Simulation summary

Calculations on triclinic PdTe$_{15}$O$_{31}$ in P1 with HSE06+D3 yield a unit cell volume of 670.7 Å³ and a number of formula units Z of 1.
With MS1, we obtain for rhombohedral YAlO$_3$ in R32 a unit cell volume (hexagonal axes, 30 atoms) of 343.4 Å³.
Calculations on tetragonal NaInSnSe$_4$ in I$\bar{4}$ with r2SCAN+rVV10 yield a unit cell volume (Z = 2) of 429.4 Å³.
Calculations on cubic TiTaCo$_6$ in Fm$\bar{3}$m with vdW-DF2 yield a unit cell volume (Z = 4) of 398.9 Å³ and a volume per atom of 12.46 Å³.
With r2SCAN meta-GGA, we obtain for Sc3IrRh2Ga3 in P-62m a unit cell volume (9 atoms) of 148.5 Å³.
Calculations on Hf3Te in I-4 with r2SCAN meta-GGA yield a unit cell volume of 703.9 Å³, a number of formula units Z of 8 and a volume per atom of 22.00 Å³.
Calculations on hexagonal V$_4$AuSnC$_2$ in P$\bar{6}$m2 with MS-B86bl yield a unit cell volume of 102.7 Å³ and a number of formula units Z of 1.
With r2SCAN+rVV10, we obtain for ilmenite-type CuVO$_3$ in R$\bar{3}$ a unit cell volume (hexagonal axes) of 292.5 Å³, a number of atoms in the cell of 30 and a volume per atom of 9.750 Å³.
Calculations on monoclinic NbO$_2$ in C2/m with DFT (PBEsol) yield a unit cell volume (Z = 8) of 310.8 Å³.
With DFT (PBE), we obtain for orthorhombic BaSrZr$_2$O$_6$ in Amm2 a unit cell volume of 295.4 Å³ and a number of atoms in the cell of 20.
Calculations on TiTa2Nb3N6 in P3m1 with r2SCAN+D3(BJ) yield a unit cell volume (Z = 1) of 126.4 Å³ and a volume per atom of 10.54 Å³.
With DFT (PBEsol), we obtain for cubic CsHgBr$_3$ in Pm$\bar{3}$m a unit cell volume of 169.9 Å³ and a number of atoms in the cell of 5.